We ran r²SCAN with HSE06 band edges on the point defect F_{S} in Na3AsS3 (trisodium trithioarsenite) (space group No. 198) and found that its zero phonon line (electron capture at charge +1) is 2.04 eV and its classical barrier to nonradiative capture (electron capture at charge +1) is 0.02 eV.
When the point defect H_{i} in antifluorite dipotassium telluride is calculated with r²SCAN+rVV10 with HSE06 band edges, the zero phonon line (hole capture at charge -1) is 1.54 eV, the relaxation energy (hole capture at charge -1) is 0.87 eV, the emission peak if radiative (hole capture at charge -1) is 0.67 eV and the emission width at 300 K (hole capture at charge -1) is 0.50 eV.
We ran r²SCAN with HSE06 band edges on the point defect H_{i} in AgNa4F5 (space group No. 71) and found that its zero phonon line (hole capture at charge -1) is 2.11 eV.
We ran r²SCAN+rVV10 with HSE06 band edges on the point defect F_{O} in C14H14BrNO5 (space group No. 4) (position 2a, x/a = 0.46, y/b = 0.91, z/c = 0.18) and found that its zero phonon line (electron capture at charge +1) is 2.47 eV, its relaxation energy (electron capture at charge +1) is 0.66 eV, its mean phonon energy (electron capture at charge +1) is 133 meV, its classical barrier to nonradiative capture (electron capture at charge +1) is 1.24 eV, its emission peak if radiative (electron capture at charge +1) is 1.81 eV and its emission width at 300 K (electron capture at charge +1) is 0.70 eV.
We ran r²SCAN with HSE06 band edges on the point defect S_{i} in BeHgS2 (space group No. 122) and found that its zero phonon line (electron capture at charge +1) is 1.55 eV, its relaxation energy (electron capture at charge +1) is 0.40 eV, its mean phonon energy (electron capture at charge +1) is 48 meV, its lower bound on the Huang Rhys factor (electron capture at charge +1) is 8.3, its classical barrier to nonradiative capture (electron capture at charge +1) is 0.82 eV and its emission peak if radiative (electron capture at charge +1) is 1.15 eV.
We ran r²SCAN+rVV10 with HSE06 band edges on the point defect V_{H} in C16H16O5S (space group No. 2) (atomic position 2i: 0.14, 0.72, 0.47) (remark: From another starting structure this defect rearranged the whole cell, so a lower form exists, its energies are upper limits, and its levels may be wrong) and found that its zero phonon line (electron capture at charge +1) is 2.21 eV, its relaxation energy (electron capture at charge +1) is 0.61 eV, its mean phonon energy (electron capture at charge +1) is 106 meV, its classical barrier to nonradiative capture (electron capture at charge +1) is 1.04 eV, its emission peak if radiative (electron capture at charge +1) is 1.60 eV and its emission width at 300 K (electron capture at charge +1) is 0.61 eV.
When the point defect V_{O} in Al4Sc2Ba6O15 (space group No. 13) (4g site at (0.32, 0.18, 0.69)) is calculated with r²SCAN with HSE06 band edges (remark: further charges may be stable), the zero phonon line (hole capture at charge 0) is 3.43 eV, the relaxation energy (hole capture at charge 0) is 0.98 eV, the mean phonon energy (hole capture at charge 0) is 63 meV, the lower bound on the Huang Rhys factor (hole capture at charge 0) is 15.6, the classical barrier to nonradiative capture (hole capture at charge 0) is 1.52 eV and the emission peak if radiative (hole capture at charge 0) is 2.44 eV.
We ran r²SCAN with HSE06 band edges on the point defect La_{Ca} in burpalite (ZrCaNa2Si2O7F2) (remark: further charges may be stable) and found that its zero phonon line (hole capture at charge 0) is 5.21 eV, its relaxation energy (hole capture at charge 0) is 1.30 eV, its mean phonon energy (hole capture at charge 0) is 85 meV, its lower bound on the Huang Rhys factor (hole capture at charge 0) is 15.3, its classical barrier to nonradiative capture (hole capture at charge 0) is 2.95 eV and its emission peak if radiative (hole capture at charge 0) is 3.91 eV.
We ran r²SCAN with HSE06 band edges on the point defect O_{i} in MgBi2O4 (space group No. 12) and found that its zero phonon line (electron capture at charge -1) is 1.82 eV, its relaxation energy (electron capture at charge -1) is 0.87 eV, its mean phonon energy (electron capture at charge -1) is 38 meV, its lower bound on the Huang Rhys factor (electron capture at charge -1) is 23.1, its classical barrier to nonradiative capture (electron capture at charge -1) is 0.25 eV and its emission peak if radiative (electron capture at charge -1) is 0.94 eV.
When the point defect Ni_{Zn} in ZnTe (zinc telluride) (space group No. 216) is calculated with HSE06 hybrid DFT, the zero phonon line (electron capture at charge 0) is 1.29 eV, the relaxation energy (electron capture at charge 0) is 0.16 eV, the mean phonon energy (electron capture at charge 0) is 19 meV, the lower bound on the Huang Rhys factor (electron capture at charge 0) is 8.5, the classical barrier to nonradiative capture (electron capture at charge 0) is 1.96 eV and the emission peak if radiative (electron capture at charge 0) is 1.13 eV.
When the point defect H_{i} in ordered W0.5Mo0.5S2 (space group No. 38) is calculated with r²SCAN+rVV10 with HSE06 band edges, the zero phonon line (hole capture at charge 0) is 0.96 eV, the relaxation energy (hole capture at charge 0) is 0.51 eV, the emission peak if radiative (hole capture at charge 0) is 0.46 eV and the emission width at 300 K (hole capture at charge 0) is 0.42 eV.
We ran r²SCAN with HSE06 band edges on substitutional Tm on the K site in wadeite (K2ZrSi3O9) (remark: further charges may be stable) and found that its zero phonon line (hole capture at charge +1) is 5.12 eV, its relaxation energy (hole capture at charge +1) is 1.13 eV, its mean phonon energy (hole capture at charge +1) is 63 meV, its lower bound on the Huang Rhys factor (hole capture at charge +1) is 17.9, its classical barrier to nonradiative capture (hole capture at charge +1) is 3.51 eV and its emission peak if radiative (hole capture at charge +1) is 3.99 eV.
When Ge vacancy in Ge4Se9 (space group Pca21) (site 4a at 0.17 0.81 0.92) is calculated with r²SCAN+rVV10 with HSE06 band edges (remark: further charges may be stable), the zero phonon line (hole capture at charge -1) is 1.53 eV, the relaxation energy (hole capture at charge -1) is 0.91 eV, the mean phonon energy (hole capture at charge -1) is 11 meV, the lower bound on the Huang Rhys factor (hole capture at charge -1) is 82.2, the classical barrier to nonradiative capture (hole capture at charge -1) is 0.11 eV and the emission peak if radiative (hole capture at charge -1) is 0.62 eV.
We ran r²SCAN with HSE06 band edges on the point defect V_{P} in Zn2GeSiP4 (space group No. 82) and found that its zero phonon line (electron capture at charge +1) is 1.17 eV, its relaxation energy (electron capture at charge +1) is 0.20 eV, its mean phonon energy (electron capture at charge +1) is 33 meV, its lower bound on the Huang Rhys factor (electron capture at charge +1) is 6.1, its classical barrier to nonradiative capture (electron capture at charge +1) is 1.16 eV and its emission peak if radiative (electron capture at charge +1) is 0.97 eV.
We ran r²SCAN with HSE06 band edges on the point defect Ti_{Al} in berlinite (aluminum orthophosphate) and found that its zero phonon line (hole capture at charge 0) is 4.36 eV, its relaxation energy (hole capture at charge 0) is 1.33 eV, its mean phonon energy (hole capture at charge 0) is 105 meV, its lower bound on the Huang Rhys factor (hole capture at charge 0) is 12.7, its classical barrier to nonradiative capture (hole capture at charge 0) is 1.72 eV and its emission peak if radiative (hole capture at charge 0) is 3.03 eV.
We ran r²SCAN with HSE06 band edges on Cl on O's site in ZnRh2O4 (space group Fd-3m) and found that its zero phonon line (hole capture at charge 0) is 2.27 eV, its relaxation energy (hole capture at charge 0) is 0.14 eV, its emission peak if radiative (hole capture at charge 0) is 2.13 eV and its emission width at 300 K (hole capture at charge 0) is 0.20 eV.